Computed values

At the r²SCAN level, MnMoN$_{2}$ (manganese molybdenum nitride) in Pbcm, no. 57 shows a cell volume V (16 atoms) of 160.6 Å³.
At the r²SCAN level, the Au-In-Sn compound Au$_{3}$In$_{4}$Sn$_{2}$ in I$\bar{4}$m2, no. 119 shows a cell volume V (Z = 2) of 435.2 Å³ and a volume per atom of 24.18 Å³.
At the r²SCAN level, the W-Mo-Pd compound WMoPd$_{4}$ in P4/mmm, no. 123 shows a cell volume V of 89.90 Å³, a number of formula units Z of 1 and a volume per atom of 14.98 Å³.
According to PET-MAD-S 1.6 (machine-learned potential), HgZn$_{5}$SeTe$_{5}$ in P3m1, no. 156 has a cell volume V of 343.6 Å³ and a number of atoms in the cell of 12.
According to PET-MAD-S 1.6 (machine-learned potential), PdAuSnSb (palladium gold tin antimonide) in P3m1, no. 156 has a cell volume V of 87.62 Å³, a number of atoms in the cell of 4 and a volume per atom of 21.91 Å³.
At the r²SCAN level, CuGaW$_{2}$O$_{6}$ (copper gallium tungsten oxide) in R3, no. 146 shows a cell volume V (hexagonal axes) of 313.0 Å³, a number of formula units Z of 3 and a volume per atom of 10.43 Å³.
According to r2SCAN+rVV10, Ba$_{2}$Ca$_{2}$Sb$_{2}$O in I4/mmm, no. 139 has a cell volume V (14 atoms) of 420.1 Å³.
At the GFN1-xTB (tight binding) level, W3MoSe8 in P-6m2 shows a cell volume V of 228.5 Å³ and a number of formula units Z of 1.
According to HSE, Ag$_{6}$TeSe$_{6}$ in R$\bar{3}$m, no. 166 has a cell volume V (hexagonal axes, 39 atoms) of 945.2 Å³.
At the r2SCAN+D3(BJ) level, MoN in C2/m shows a cell volume V of 91.98 Å³ and a number of formula units Z of 4.
According to DFT-LDA, In$_{4}$SbAs$_{3}$ in Pmm2, no. 25 has a cell volume V of 229.4 Å³, a number of atoms in the cell of 8 and a volume per atom of 28.68 Å³.
At the r²SCAN level, the V-Fe-Co-Pd compound V$_{2}$Fe$_{3}$Co$_{4}$Pd$_{9}$ in P4/mmm, no. 123 shows a cell volume V of 240.3 Å³, a number of atoms in the cell of 18 and a volume per atom of 13.35 Å³.
At the r2SCAN+U level, Ba$_{2}$InMoO$_{6}$ (barium indium molybdenum oxide) in I4/mmm, no. 139 shows a cell volume V of 283.0 Å³ and a number of atoms in the cell of 20.
According to r2SCAN+rVV10, AlV$_{2}$Se$_{4}$ (aluminum vanadium selenide) in Fd$\bar{3}$m, no. 227 has a cell volume V (Z = 8) of 1180 Å³.
According to GGA-PBEsol, CdZn$_{2}$Sb$_{2}$ (cadmium zinc antimonide) in P$\bar{3}$m1, no. 164 has a cell volume V (Z = 1) of 116.8 Å³ and a volume per atom of 23.37 Å³.
At the SOGGA level, the Ag-Pd-Ni compound Ag$_{2}$Pd$_{2}$Ni in P2/m, no. 10 shows a cell volume V of 144.0 Å³ and a number of formula units Z of 2.